Computed values

Crystal & Space group & Case & Theory & Linear specific heat coefficient γ [mJ/(mol K²)] \\
\hline
Sr$_8$RuRh$_3$ & #221 & - & PBEsol+DMFT & 33.53 \\
V$_2$MoOs & #225 & - & PBEsol+DMFT & 4.732 \\
Fe3Ir5 & P2/m & - & PBEsol+DMFT & 53.960 \\
CsCoS$_2$ & #71 & - & PBEsol+DMFT & 22.464 \\
Ni$_2$AsSe$_2$ & #194 & isolated sheet, 1 monolayer & PBEsol+DMFT & 6.390 \\
Ti$_3$Fe$_4$Ga & #123 & (110) slab, film 4.1 angstroms in thickness & PBEsol+DMFT & 71.568 \\
La3Ni2O6 & I4/mmm & -2.4% biaxial strain in the (001) plane & PBEsol+DMFT & 9.92 \\
YCoAl$_2$ & #63 & in the YPdAl$_2$ lattice & PBEsol+DMFT & 9.208 \\
MoW3Ir2Ni2 & Fmm2 & - & PBEsol+DMFT & 14.696 \\
CrIr$_3$ & #221 & under biaxial strain of -1.5% in the (110) plane & PBEsol+DMFT & 16.200 \\
Ni$_4$Zn & #87 & - & PBEsol+DMFT & 54.90 \\
SrNiSn$_2$Ge & #107 & - & PBEsol+DMFT & 3.585 \\
YTi$_2$Al$_4$ & #139 & - & PBEsol+DMFT & 20.475 \\
Ta$_4$Ti$_3$ & #191 & - & PBEsol+DMFT & 31.976 \\
Ni3Cu & P4/mmm & - & PBEsol+DMFT & 63.80 \\
Ti$_3$Ag$_3$Au & #65 & under biaxial strain of -2.4% in the (010) plane & PBEsol+DMFT & 19.026 \\